Simulation summary

| Crystal | Space group | Functional | Remark | Result |
|---|---|---|---|---|
| Nb2AgCuO6 | P21 | DFT-r2SCAN | - | conventional cell volume 232.4 Å³; number of atoms in the cell 20 |
| PbN2S2 | P212121 | r²SCAN+rVV10 | - | conventional cell volume (Z = 4) 392.2 Å³ |
| Pt2IrNb3 | P4/mmm | DFT-PBEsol | - | conventional cell volume 94.50 Å³; number of atoms in the cell 6; volume per atom 15.75 Å³ |
| AuSeCl | P-1 | rVV10 | - | conventional cell volume 163.0 Å³; number of atoms in the cell 6 |
| TlPd2Pt | P4/mmm | DFT-PBEsol | - | conventional cell volume (Z = 1) 64.96 Å³; volume per atom 16.24 Å³ |
| cubic vacancy-ordered double perovskite Rb2TeI6 | - | PET-OMat-S (machine-learned potential) | - | conventional cell volume 1704 Å³; number of formula units Z 4; volume per atom 47.34 Å³ |
| Mg3SSe2 | P3m1 | DFT-PBE | - | conventional cell volume (Z = 1) 153.4 Å³ |
| Ti2Te3Se | P-3m1 | r²SCAN+rVV10 | - | conventional cell volume (12 atoms) 314.4 Å³ |
| Fe6Mn | C2/m | DFT-PBE | doubtful | conventional cell volume (14 atoms) 152.3 Å³ |
| InB2NSb2 | Cm | MACE-MPA-0 (machine-learned potential) | - | conventional cell volume (Z = 2) 221.6 Å³ |
| Sn8AuPd | C222 | revPBE | - | conventional cell volume 531.8 Å³; number of atoms in the cell 20 |
| AgSc2O6P | C2/c | r²SCAN+rVV10 | - | conventional cell volume 476.0 Å³; number of formula units Z 4 |
| Li4Br3Cl | Pm-3m | r²SCAN+rVV10 | - | conventional cell volume 154.0 Å³; number of formula units Z 1; volume per atom 19.25 Å³ |
| AlInScYN4 | Pm | DFT-PBEsol | - | conventional cell volume (16 atoms) 185.7 Å³; volume per atom 11.61 Å³ |
| V4Fe3W | Im-3m | OFR2 | - | conventional cell volume 198.3 Å³; number of atoms in the cell 16 |
| zinc-blende AlP | - | PET-OMat-S+D3(BJ) (machine-learned potential) | - | conventional cell volume (8 atoms) 162.1 Å³ |
| WMnN2 | Pbcm | DFT-r2SCAN | - | conventional cell volume 162.4 Å³; number of formula units Z 4 |
| PaS2I | Cmcm | r²SCAN+rVV10 | - | conventional cell volume (Z = 4) 420.0 Å³ |
| Ni2TaPO7 | Cm | DFT-PBEsol | not the ground state | conventional cell volume 256.6 Å³; number of formula units Z 2 |
| KIn(TeO3)2 | Pnma | SCAN | - | conventional cell volume 642.4 Å³; number of atoms in the cell 40 |
| MnPbF6 | R-3m | PET-OMat-S (machine-learned potential) | - | conventional cell volume (hexagonal axes, 24 atoms) 323.4 Å³ |
| Ti3ReCu | I4mm | DFT-r2SCAN | - | conventional cell volume (Z = 2) 151.7 Å³ |
| Sc4CaBaO8 | F-43m | DFT-HSE06 | - | conventional cell volume 797.2 Å³; number of atoms in the cell 56 |
| SnCuAg | I4mm | HSEsol | - | conventional cell volume (6 atoms) 103.7 Å³ |
| MgPb3SeTe3 | Amm2 | DFT-PBEsol | - | conventional cell volume (16 atoms) 491.6 Å³; volume per atom 30.72 Å³ |
| PdKCsI3Cl | Pm | SevenNet-l3i5 (machine-learned potential) | - | conventional cell volume 316.0 Å³; number of formula units Z 1 |
| Ba2MnInO5 | Ima2 | r²SCAN+U | - | conventional cell volume 557.3 Å³; number of atoms in the cell 36 |
| SbAs | R3m | optB86b-vdW | - | conventional cell volume (hexagonal axes) 156.4 Å³; number of atoms in the cell 6 |
| CuCoPrB2 | F222 | DFT-PBEsol | - | conventional cell volume (Z = 4) 245.1 Å³ |
| C12H4F4Cl2Se2 | P-1 | r²SCAN+D3(BJ) | - | conventional cell volume (Z = 1) 319.1 Å³ |
| RuOsS4 | P21/c | rev-vdW-DF2 | - | conventional cell volume 179.8 Å³; number of formula units Z 2 |
| CdSiPAs | I212121 | DFT (LDA) | - | conventional cell volume (16 atoms) 347.6 Å³ |